First-principles data

[r²SCAN] orthorhombic copper scandium zirconium sulfide CuScZrS4 (space group Imma, no. 74), at 600 K: frequency at 50% cumulative lattice thermal conductivity = 42 cm^-1, frequency at 90% cumulative lattice thermal conductivity = 108 cm^-1
[r²SCAN] triclinic strontium lanthanum ruthenium oxide Sr8La3Ru3O21 (space group P1, no. 1): electron effective mass m_e* along the b direction = 9.4 m₀
[DFT-LDA] antifluorite rubidium oxide (space group Fm-3m, no. 225), (110)-oriented surface, 14.2 Å film: specific surface energy = 0.45 J m-2
[HSE] orthorhombic francium lanthanum copper sulfide FrLa2CuS4 (space group Cmcm, no. 63): computed minimum direct band gap = 1.95 eV, computed band-gap energy (incl. SOC) = 1.91 eV, computed lowest direct energy gap with spin–orbit effects = 1.94 eV